First-principles data

DFT-r2SCAN predicts that In2RhMg2 [I41/amd, No. 141] has a position of the reflectivity dip of 390 nm and a R at the reflectance dip of 53 %.

r²SCAN+rVV10 predicts that Bi2FeLa4 [I4/mmm, No. 139] has an interband contribution to ε_2 at 0.5 eV of 35, an interband contribution to ε_2 at 0.75 eV of 25, an interband contribution to ε_2 at 1 eV of 16, an interband contribution to ε_2 at 1.25 eV of 15, an interband contribution to ε_2 at 1.5 eV of 14 and an interband contribution to ε_2 at 2 eV of 13.

DFT-r2SCAN predicts that CuMgCa [Cmcm, No. 63] has a DOS at E_F of 0.51 per eV per atom.

SevenNet-l3i5 (machine-learned potential) gives Cd2RbBO3Br2 [R32, No. 155] a mean atomic volume of 29.0 Å^3/atom.

r²SCAN+rVV10 predicts that NaRbS [P4/nmm, No. 129] has an average net Bader charge per Rb atom of 0.77 e, an average net Bader charge per Na atom of 0.82 e and an average net Bader charge per S atom of -1.59 e.

r²SCAN with HSE06 band edges predicts that Ag on the Sn site in SnAg2GeS4 [Pmn21, No. 31] (in the growth limit that most favours this defect) has a formation energy for E_F in the middle of the band gap of 0.06 eV.

r²SCAN shifted to the HSE06 gap predicts that SnZnBi2O6 [P21/c, No. 14] has a b-axis refractive index at 589 nm of 2.42, a n(589 nm) at 14° from c of 2.45 and a 589 nm refractive index along an indicatrix axis inclined at 21° to a of 2.47.

In the lab, SiC (4H, P63mc) shows a defect level below the conduction band of 66.8 meV (for As, donor, hexagonal site). r²SCAN with HSE06 band edges predicts that As incorporated on the Si sublattice in 4H-SiC (Wyck. 2a, frac. coords. 0 0 0) (remark: further charges may be stable) has a (+/0) charge transition level below the CBM of 0.05 eV.